DFT results

I4/mmm K2MgH4 (001) covered by Pa-3 CuS2 (100) by r2SCAN+rVV10 => shortest distance across the interface 3.15 Å, interface dipole potential step ΔV 1.52 eV
R-3m La2GeI2 (0001) covered by Fd-3m PrMg2 (111) by r2SCAN+rVV10 => shortest distance across the interface 3.18 Å, interface dipole potential step ΔV -1.08 eV
Pm-3m YAg(111) on R-3m SmSI(0001) by r2SCAN+rVV10 => shortest distance across the interface 3.12 Å, interface dipole potential step ΔV -0.98 eV
F-43m SiGe (110) covered by P6_3/mmc Nb4AlC3 (0001) by r2SCAN+rVV10 => shortest distance across the interface 2.59 Å, interface dipole potential step ΔV -0.130 eV
P-4m2 InGaSb2 (001) [zincblende (100)] covered by I-42d CuPN2 (101) by r2SCAN+rVV10 => shortest distance across the interface 1.94 Å
Pm-3m ThTe(110) on Fddd BaAu2P4(001) by r2SCAN+rVV10 => shortest distance across the interface 2.77 Å
I4mm BaSrTi2O6 (110) [perovskite (100)] covered by Fm-3m Rh (100) by r2SCAN+rVV10 => shortest distance across the interface 2.04 Å, interface dipole potential step ΔV 0.61 eV
P6_3mc ZnO (10-10) covered by P6_3/mmc Ti2AlC (0001) by r2SCAN+rVV10 => shortest distance across the interface 2.04 Å, interface dipole potential step ΔV 0.22 eV
F-43m GaAs (100) covered by R32 Ni3Se2 (01-12), lattice match 2 by r2SCAN+rVV10 => shortest distance across the interface 2.32 Å
Pm-3m LaPd3 (111) covered by Fd-3m LaNi2 (111) by r2SCAN+rVV10 => shortest distance across the interface 2.72 Å
Fd-3m ZnAl2O4 (100) covered by P4mm PbTiO3 (100) by r2SCAN+rVV10 => shortest distance across the interface 1.84 Å, interface dipole potential step ΔV -1.63 eV
Cmcm Sr2Ta2O7 (010) covered by P-6m2 NbN (10-10) by r2SCAN+rVV10 => shortest distance across the interface 2.49 Å, interface dipole potential step ΔV 1.09 eV
Fm-3m TiN(100) on P2/c InTaO4(110) by r2SCAN+rVV10 => shortest distance across the interface 1.93 Å, interface dipole potential step ΔV -1.40 eV
P2_1/c As2S3 (010) covered by P6_3/mmc Os (0001) by r2SCAN+rVV10 => shortest distance across the interface 2.26 Å, interface dipole potential step ΔV 0.430 eV
4H SiC (11-20) covered by P6_3/mmc Zr (10-10) by r2SCAN+rVV10 => shortest distance across the interface 2.16 Å, interface dipole potential step ΔV -0.847 eV
Ama2 Sr2GeSe4 (100) covered by Pm-3m PrMg (110) by r2SCAN+rVV10 => shortest distance across the interface 2.53 Å, interface dipole potential step ΔV 0.10 eV